Simulation summary

CuSeS [Pmn2_1]; DFT-PBE; unit cell volume: 110.0 Å³; number of formula units Z: 2; volume per atom: 18.34 Å³
ThAl2C [R-3m]; DFT-r2SCAN; volume of the conventional unit cell (hexagonal axes): 705.1 Å³; number of formula units Z: 9; volume per atom: 19.59 Å³
KBaCoF6 [R-3m]; r2SCAN+U; cell volume V (hexagonal axes, Z = 6): 786.2 Å³
wurtzite ZnTe [P63mc]; DFT-PBE; unit cell volume (Z = 2): 117.4 Å³
huntite-type LaFe3(BO3)4; r2SCAN+U; cell volume (hexagonal axes): 619.2 Å³; number of formula units Z: 3
Sc3MgH6 [R-3m]; DFT-r2SCAN; conventional cell volume (hexagonal axes): 314.1 Å³; number of formula units Z: 3
In4SbP3 [P-43m]; DFT-PBE; unit cell volume: 230.4 Å³; number of formula units Z: 1; volume per atom: 28.80 Å³
Sr4RuO6 [R-3c]; r2SCANh; unit cell volume (hexagonal axes, 66 atoms): 970.9 Å³; volume per atom: 14.71 Å³
Na8ZnMn2O3F8 [P3m1]; DFT-HSE06; unit cell volume: 277.9 Å³; number of atoms in the cell: 22
ordered TaAs0.5P0.5 [Imm2]; DFT-r2SCAN; unit-cell volume: 132.5 Å³; number of atoms in the cell: 8
NdAuSn [P63mc]; DFT-r2SCAN; cell volume (Z = 2): 150.1 Å³
CaAgTe2 [P1]; DFT-r2SCAN; volume of the unit cell: 2370 Å³; number of atoms in the cell: 80; volume per atom: 29.62 Å³
Y6Al2Sn [Immm]; DFT-r2SCAN; cell volume (Z = 4): 1022 Å³; volume per atom: 28.40 Å³
AlPO4 [I-4]; MACE-MPA-0 (machine-learned potential); cell volume V (Z = 2): 196.6 Å³; volume per atom: 16.38 Å³
Pb2TiNbO6 [P4/mmm]; DFT-r2SCAN; unit cell volume (Z = 1): 128.1 Å³
ZnSeO3 [Pbca]; DFT-r2SCAN; unit-cell volume: 541.2 Å³; number of formula units Z: 8; volume per atom: 13.53 Å³